Calculated properties

* cubic YScZnIn [F-43m], neutral Y-on-Zn antisite defect, 32-atom cell: r2SCAN density of states N(E) averaged over approximately EF ± 0.4 eV 0.820 states/eV per atom
* monoclinic Zr2WTiTe8 [C2/m], -4.5% biaxial strain in the (100) plane: r2SCAN+rVV10 density of states N(E) averaged over approximately EF ± 0.4 eV 0.517 states/eV per atom, mean biaxial stress (tension positive) -4.814 GPa
* hexagonal AuCu6Ga [P-6m2], neutral vacant Cu site (site 2 of 2), 24-atom cell: PBEsol density of states N(E) averaged over approximately EF ± 0.4 eV 0.287 states/eV per atom
* monoclinic ordered TiS0.8Se1.2 [Cm], Cm order with 47% unlike pairs: TM density of states N(E) averaged over approximately EF ± 0.4 eV 0.298 states/eV per atom
* orthorhombic GeSnC [Fdd2]: r2SCAN+SOC (remark: doubtful: the cells may differ in a second way, such as a distortion that only some of them made, so their differences needn't come from the stated change) density of states N(E) averaged over approximately EF ± 0.4 eV 0.308 states/eV per atom
* cubic RuFeIrSi [F-43m]: PBEsol density of states N(E) averaged over approximately EF ± 0.4 eV 0.763 states/eV per atom, near-EF spin polarization -46.62 %, largest on-site spin moment 3.005 μ_B
* cubic ZrAu2Ga [Fm-3m], substitutional Cd on the Au site, 1 in 16: r2SCAN density of states N(E) averaged over approximately EF ± 0.4 eV 0.357 states/eV per atom
* tetragonal TiPd2 [I4/mmm]: MS-B86bl density of states N(E) averaged over approximately EF ± 0.4 eV 0.622 states/eV per atom
* Ti5Cu2Al3 [P-1], neutral Cu vacancy, 30-atom cell: BEEF-vdW density of states N(E) averaged over approximately EF ± 0.4 eV 0.994 states/eV per atom
* orthorhombic In2AlAs3 [Cmcm]: PBEsol density of states N(E) averaged over approximately EF ± 0.4 eV 0.456 states/eV per atom
* CaCdCu4O6 [Pmm2], +3% biaxial strain in the (100) plane, other dimensions held: OFR2 density of states N(E) averaged over approximately EF ± 0.4 eV 0.301 states/eV per atom
* rhombohedral LaScAu4In2 [R-3m], substitutional Pd on the Au site (14-fold site), 1 in 16: HISS density of states N(E) averaged over approximately EF ± 0.4 eV 0.372 states/eV per atom
* orthorhombic Ni5Pd3Cu4Sn4 [Pmmm]: optB86b-vdW density of states N(E) averaged over approximately EF ± 0.4 eV 0.538 states/eV per atom
* Mg3Ga [Pmmn], Hg substituting for Ga, 1 in 8: PBEsol density of states N(E) averaged over approximately EF ± 0.4 eV 0.389 states/eV per atom
* orthorhombic WTi2VO8 [Cmmm]: mBEEF (remark: not the ground state) density of states N(E) averaged over approximately EF ± 0.4 eV 0.329 states/eV per atom, near-EF spin polarization 65.99 %, largest on-site spin moment 2.190 μ_B
* cubic CrAu3 [Pm-3m]: HSE06 (remark: not the ground state) density of states N(E) averaged over approximately EF ± 0.4 eV 0.321 states/eV per atom, largest on-site spin moment 4.241 μ_B